DFT results

At the r2SCAN+U level, TlNi2IrO6 (R3) shows a Drude plasma frequency of 0.61 eV, a r.m.s. Fermi speed of 1.08 ×10⁵ m/s, a bulk resistivity × electron mean free path of 153 ×10⁻¹⁶ Ω m², a min. plasma freq. of 0.59 eV, a maximum plasma frequency of 0.61 eV and a resistivity–mean free path product along the best axis of 152 ×10⁻¹⁶ Ω m².